First-principles data

Task: estimate the r²SCAN+rVV10 result for a ZrNBr/BiITe van der Waals heterostructure.
Answer: interface binding energy 11.93 meV/Å², interlayer separation 3.658 Å and interface dipole energy -0.051 eV

Q: What does r2SCAN give for TiFe2Co (space group F-43m)?
A: The free-carrier plasma energy without interband screening is 4.30 eV, the lowest plasmon energy ħω_pl is 15.20 eV, the percentage of solar radiation absorbed by an opaque slab is 42 %, the fraction of daylight transmitted by a 10-nm-thick film is 16 % and the mean imaginary dielectric constant ε₂ due to interband transitions at wavelengths of 800 to 2500 nm is 30.

Q: What does TPSS give for Ti4Pt3Cu (space group Pmmm)?
A: The average DOS within approximately ±0.2 eV of the Fermi level is 1.087 states/eV per atom.

Task: estimate the TM result for Y2BiO2 (space group I4/mmm).
Answer: calculated Eg 0.00 eV
Experiment gives Y2BiO2 (I4/mmm) a band gap of 0 eV (a metal, no gap).

Q: What does r²SCAN+rVV10 give for ScSbS3 (space group Pnma) (temperature: 300)?
A: The highest principal lattice thermal conductivity (LTC) at 300 K from an r2SCAN phonon BTE calculation is 5.27 W/m-K, the Tr(κL)/3 of the isotopically pure material at 300 K (BTE, r2SCAN functional) is 2.65 W/m-K, the four-phonon contribution to the total scattering rate of heat-carrying phonons at 300 K (BTE, r2SCAN) is 10.3 %, the phonon mean-free-path at a normalised accumulated thermal conductivity of 0.5 at 300 K (Peierls–Boltzmann equation, r²SCAN) is 13.4 nm, the r2SCAN phonon thermal conductivity in the a direction at 300 K from Boltzmann transport theory is 1.52 W/m-K and the lattice contribution to the thermal conductivity along b at 300 K (Boltzmann transport, r2SCAN meta-GGA) is 5.27 W/m-K.

Task: estimate the r²SCAN+rVV10 with HSE06 band edges result for Se vacancy in Ag2CuAsSe4 (space group I-4) (in the growth that favours it most) (remark: further charges may be stable).
Answer: energy of formation for net charge 0 with the electron chemical potential at the VBM 0.86 eV

Q: What does r2SCAN give for Y2Zr3Ge4 (space group P21/c)?
A: The ħω_p is 1.97 eV, the Fermi-surface rms average of vF is 2.30 ×10⁵ m/s, the λ × ρ0 is 31.4 ×10⁻¹⁶ Ω m², the minimum plasma frequency is 1.75 eV, the Drude plasma energy (maximum over directions) is 2.21 eV and the product of resistivity and electron mean free path along the most favourable axis is 25.8 ×10⁻¹⁶ Ω m².

Task: estimate the r²SCAN+U result for BaMo(PO4)2 (space group P-1).
Answer: elastic stiffness constant C11 123 GPa, elastic stiffness constant C12 52.5 GPa, elastic stiffness constant C13 37.4 GPa, elastic stiffness constant C22 146 GPa, elastic stiffness constant C23 61.0 GPa and elastic stiffness constant C33 120 GPa

Task: estimate the r2SCAN result for Sn-119 Mossbauer data on TiCoNiSn (space group F-43m).
Answer: Sn IS vs. CaSnO3 or SnO2 1.18 mm/s, Mössbauer quadrupole splitting of tin 0.12 mm/s, tin electric field gradient (Vzz) -1.45 ×10²¹ V/m² and tin electric field gradient (EFG) asymmetry parameter 0.00

Task: estimate the r2SCAN result for the (021) facet of CoNiBe2 (space group Pmc21).
Answer: E_surf 2.46 J/m²

Task: estimate the rVV10 result for NiCO5 (space group P1) (remark: without LO-TO splitting).
Answer: highest optical phonon frequency at Γ 1431 1/cm

Task: estimate the r²SCAN+D3(BJ) result for 3R-TaS2.
Answer: lowest zone-center optical phonon frequency (negative if imaginary) 232.4 1/cm

Task: estimate the HSE06 + SOC result for holes in BaNbVO6 (space group P3).
Answer: S (300 K, doping 1e+18 cm⁻³) 602 μV K⁻¹, S (300 K, doping 1e+19 cm⁻³) 406 μV K⁻¹, S (300 K, doping 1e+20 cm⁻³) 228 μV K⁻¹ and S (300 K, doping 1e+21 cm⁻³) 129 μV K⁻¹

Q: What does r2SCAN give for LiNbO3-type MgTiO3 (space group R3c) (at 300 K)?
A: The lattice thermal conductivity κL of an individual 100 nm crystallite along the a axis is 8.6 W/m-K, the lattice contribution to the thermal conductivity along b within one grain of size 100 nm is 8.6 W/m-K and the phonon thermal conductivity in the c direction inside one 100 nm grain is 8.2 W/m-K.

Task: estimate the r2SCAN result for Sr2ZnSi2O7 (space group P-421m) (remark: signs depend on the cell's orientation).
Answer: piezoelectric constant e14 0.06 C/m² and piezoelectric constant e36 -0.10 C/m²

Q: What does SevenNet-l3i5+D3(BJ) (machine-learned potential) give for ZrS2I2 (space group P-1)?
A: The average volume per atom is 28.9 Å3/atom.